First-principles data

Q: What does r²SCAN give for LaGa4Al (Cmcm)?
A: The mean atoms-in-molecules (AIM) charge on La is 1.38 e, the mean atoms-in-molecules (AIM) charge on Ga is -0.59 e and the mean atoms-in-molecules (AIM) charge on Al is 0.99 e.

Task: estimate the r²SCAN result for Ba4PdZn3 (Pmm2).
Answer: mean atoms-in-molecules (AIM) charge on Ba 1.02 e, mean atoms-in-molecules (AIM) charge on Pd -1.40 e and mean atoms-in-molecules (AIM) charge on Zn -0.90 e

Task: estimate the r²SCAN result for Sr3Pd7Sb2 (P2/m).
Answer: mean atoms-in-molecules (AIM) charge on Sr 1.41 e, mean atoms-in-molecules (AIM) charge on Pd -0.65 e and mean atoms-in-molecules (AIM) charge on Sb 0.17 e

Task: estimate the r2SCAN+rVV10 result for Y2Sc4Te9 (P-3c1).
Answer: mean atoms-in-molecules (AIM) charge on Y 1.85 e, mean atoms-in-molecules (AIM) charge on Sc 1.70 e and mean atoms-in-molecules (AIM) charge on Te -1.17 e

Task: estimate the r2SCAN+rVV10 result for NaYAt4 (P2/m).
Answer: mean atoms-in-molecules (AIM) charge on Na 0.85 e, mean atoms-in-molecules (AIM) charge on Y 1.91 e and mean atoms-in-molecules (AIM) charge on At -0.69 e

Q: What does r²SCAN give for WCo7 (Fm-3m)?
A: The mean atoms-in-molecules (AIM) charge on W is 0.61 e and the mean atoms-in-molecules (AIM) charge on Co is -0.09 e.

Q: What does r2SCAN+rVV10 give for C9H7IN2O (P-1)?
A: The mean atoms-in-molecules (AIM) charge on C is 0.30 e, the mean atoms-in-molecules (AIM) charge on H is 0.14 e, the mean atoms-in-molecules (AIM) charge on O is -1.24 e, the mean atoms-in-molecules (AIM) charge on N is -1.30 e and the mean atoms-in-molecules (AIM) charge on I is 0.12 e.

Q: What does r²SCAN give for TiPtZn (Cmcm)?
A: The mean atoms-in-molecules (AIM) charge on Ti is 1.56 e, the mean atoms-in-molecules (AIM) charge on Pt is -1.70 e and the mean atoms-in-molecules (AIM) charge on Zn is 0.14 e.

Task: estimate the r2SCAN+rVV10 result for ordered InSb0.5As0.5 (P-4m2).
Answer: mean atoms-in-molecules (AIM) charge on In 0.68 e, mean atoms-in-molecules (AIM) charge on Sb -0.55 e and mean atoms-in-molecules (AIM) charge on As -0.81 e

Task: estimate the r²SCAN result for CaNi3ZnAl (P2/m).
Answer: mean atoms-in-molecules (AIM) charge on Ca 1.36 e, mean atoms-in-molecules (AIM) charge on Ni -0.86 e, mean atoms-in-molecules (AIM) charge on Zn -0.29 e and mean atoms-in-molecules (AIM) charge on Al 1.51 e

Q: What does r²SCAN give for Li5AsS4Br2 (Amm2)?
A: The mean atoms-in-molecules (AIM) charge on Li is 0.90 e, the mean atoms-in-molecules (AIM) charge on As is 1.22 e, the mean atoms-in-molecules (AIM) charge on S is -0.98 e and the mean atoms-in-molecules (AIM) charge on Br is -0.90 e.

Task: estimate the r²SCAN result for TiFe4Si2 (P42/mnm).
Answer: mean atoms-in-molecules (AIM) charge on Ti 1.43 e, mean atoms-in-molecules (AIM) charge on Fe -0.06 e and mean atoms-in-molecules (AIM) charge on Si -0.60 e

Q: What does r2SCAN+U give for TlTiVF6 (C2/c)?
A: The mean atoms-in-molecules (AIM) charge on Tl is 0.93 e, the mean atoms-in-molecules (AIM) charge on Ti is 2.20 e, the mean atoms-in-molecules (AIM) charge on V is 1.62 e and the mean atoms-in-molecules (AIM) charge on F is -0.79 e.

Q: What does r2SCAN+rVV10 give for Cs2ZnSn3Se8 (P212121)?
A: The mean atoms-in-molecules (AIM) charge on Cs is 0.82 e, the mean atoms-in-molecules (AIM) charge on Zn is 0.79 e, the mean atoms-in-molecules (AIM) charge on Sn is 1.26 e and the mean atoms-in-molecules (AIM) charge on Se is -0.78 e.

Q: What does r²SCAN give for BaSbF5 (Pbcm)?
A: The mean atoms-in-molecules (AIM) charge on Ba is 1.76 e, the mean atoms-in-molecules (AIM) charge on Sb is 2.21 e and the mean atoms-in-molecules (AIM) charge on F is -0.80 e.

Q: What does r2SCAN+rVV10 give for Rb3MgPa3S8 (R-3m)?
A: The mean atoms-in-molecules (AIM) charge on Rb is 0.81 e, the mean atoms-in-molecules (AIM) charge on Mg is 1.71 e, the mean atoms-in-molecules (AIM) charge on Pa is 2.15 e and the mean atoms-in-molecules (AIM) charge on S is -1.33 e.